Calculations on In$_{2}$Al$_{3}$P$_{2}$As$_{3}$ in Cm, #8 with PET-OMAD-S (machine-learned potential) yield a unit cell volume (20 atoms) of 475.4 Å³ and a volume per atom of 23.77 Å³.
With DFT (PBE), we obtain for Cd2Hg2TeSSe2 in Pm a unit cell volume of 249.6 Å³ and a number of formula units Z of 1.
With DFT (PBEsol), we obtain for CoPTe in P2$_{1}$/c, #14 a unit cell volume of 198.6 Å³, a number of atoms in the cell of 12 and a volume per atom of 16.55 Å³.
With r2SCAN+U, we obtain for FePO$_{4}$ in P$\bar{1}$, #2 a unit cell volume (12 atoms) of 156.2 Å³.
With SevenNet-l3i5 (machine-learned potential), we obtain for cubic Laves phase HfZn$_{2}$ a unit cell volume (24 atoms) of 398.3 Å³.
With DFT (r2SCAN), we obtain for Sn$_{7}$Ge$_{15}$IrO$_{44}$(AsO$_{4}$) in P1, #1 a unit cell volume of 946.8 Å³, a number of formula units Z of 1 and a volume per atom of 13.15 Å³.
Calculations on InS in Pnnm, #58 with DFT (r2SCAN) yield a unit cell volume of 198.7 Å³, a number of atoms in the cell of 8 and a volume per atom of 24.84 Å³.
With PET-OMat-S (machine-learned potential), we obtain for MoCoGa in I4mm, #107 a unit cell volume (Z = 2) of 80.16 Å³ and a volume per atom of 13.36 Å³.
With DFT (r2SCAN), we obtain for Na$_{2}$Zn$_{2}$AsP in P4mm, #99 a unit cell volume (6 atoms) of 116.2 Å³.
With DFT (r2SCAN), we obtain for Nb$_{3}$WO$_{8}$ in Pm$\bar{3}$m, #221 a unit cell volume of 121.6 Å³ and a number of formula units Z of 1.
With DFT-LDA, we obtain for Ni$_{4}$Mg$_{3}$Si$_{3}$ in Pm, #6 a unit cell volume of 137.0 Å³, a number of atoms in the cell of 10 and a volume per atom of 13.70 Å³.
With DFT (PBEsol), we obtain for Ti$_{3}$OsIr in I4mm, #107 a unit cell volume of 146.8 Å³ and a number of atoms in the cell of 10.
Calculations on BeCu$_{2}$SnSe$_{4}$ in Fmm2, #42 with DFT (PBEsol) (remark: doubtful: it relaxed to a cell whose proportions differ from the given one's by over 8%) yield a unit cell volume (Z = 4) of 676.3 Å³.
With PW91, we obtain for rhombohedral perovskite KNbO$_{3}$ a unit cell volume (hexagonal axes) of 198.9 Å³ and a number of atoms in the cell of 15.
Calculations on Pd$_{6}$BiAs in R$\bar{3}$m, #166 with DFT (PBEsol) yield a unit cell volume (hexagonal axes) of 382.6 Å³, a number of formula units Z of 3 and a volume per atom of 15.94 Å³.
Calculations on CoIn$_{2}$ in Fddd, #70 with hybrid DFT (HSE06) yield a unit cell volume (Z = 16) of 859.6 Å³.
With r2SCAN+rVV10, we obtain for Cl5 K4 Rb1 in C2/m, monoclinic a unit cell volume of 624.4 Å³ and a number of formula units Z of 2.
With r2SCAN+SOC, we obtain for RbSiH$_{2}$ in C2, #5 a unit cell volume of 387.4 Å³, a number of formula units Z of 4 and a volume per atom of 24.21 Å³.
Calculations on Zn5SeTe4 in I-4m2 with vdW-DF2 yield a unit cell volume (20 atoms) of 600.4 Å³.
Calculations on Ti$_{2}$NbHfSi$_{4}$ in Pmmm, #47 with DFT-LDA yield a unit cell volume (Z = 1) of 119.2 Å³.
Calculations on GeSi$_{4}$C$_{5}$ in I$\bar{4}$, #82 with PET-MAD-S 1.6 (machine-learned potential) yield a unit cell volume of 213.1 Å³ and a number of atoms in the cell of 20.
Calculations on TaNbN2 in P4/mmm with DFT (PBE) yield a unit cell volume of 43.18 Å³ and a number of atoms in the cell of 4.
Calculations on ZnPd3 in P63/mmc with DFT (PBEsol) yield a unit cell volume of 114.0 Å³, a number of formula units Z of 2 and a volume per atom of 14.26 Å³.
With DFT (PBEsol), we obtain for NiRu in P4/mmm, #123 a unit cell volume (2 atoms) of 23.83 Å³.